Calculated properties

We ran r²SCAN+rVV10 on amorphous 29.9Al2O3·49.4ZrO2·20.8HfO2 (remark: a learned potential made the glass) and found that its high-frequency dielectric constant is 3.96 and its static relative permittivity is 16.9.
When amorphous Hf0.57Ti0.23La0.2O1.9 is calculated with r²SCAN+rVV10 (remark: a learned potential made the glass), the high-frequency dielectric constant is 4.53 and the static relative permittivity is 22.5.
When amorphous Ge0.2Se0.71S0.09 is calculated with r²SCAN+rVV10 (remark: a learned potential made the glass), the high-frequency dielectric constant is 6.23 and the static relative permittivity is 7.75.
When amorphous Sn71Ga15In14 oxide is calculated with r²SCAN+rVV10 (remark: a learned potential made the glass), the high-frequency dielectric constant is 4.25 and the static relative permittivity is 15.1.
When amorphous silicon aluminum oxynitride (Al/(Si+Al) = 0.45, N/(N+O) = 0.38) is calculated with r²SCAN+rVV10 (remark: a learned potential made the glass), the high-frequency dielectric constant is 3.16 and the static relative permittivity is 7.84.
When amorphous Ge44Nb32Si24 oxide is calculated with r²SCAN+rVV10 (remark: a learned potential made the glass; the cells have voids), the high-frequency dielectric constant is 2.94 and the static relative permittivity is 8.05.
When amorphous Al75Si25 oxide is calculated with r²SCAN+rVV10 (remark: a learned potential made the glass), the high-frequency dielectric constant is 2.69 and the static relative permittivity is 7.69.
When amorphous Si44H35C21 at 1.864 g/cm³ is calculated with r²SCAN+rVV10 (remark: a learned potential made the glass; the alloy has partly unmixed), the high-frequency dielectric constant is 6.16 and the static relative permittivity is 8.43.